| Compound | Symmetry | Functional | Result |
|---|---|---|---|
| NaPuSn$_2$Te$_4$ | P2/m | r2SCAN+rVV10 shifted to the HSE06 gap | refractive index at long wavelengths 3.40; electronic permittivity 11.6; refractive index at 589 nm 3.62; birefringence at long wavelengths 0.156; birefringence at 589 nm 0.622; onset of direct absorption at 1 per μm 1.20 eV |
| TaWO6 | Fm-3m | r²SCAN | formation energy -2.35 eV/atom |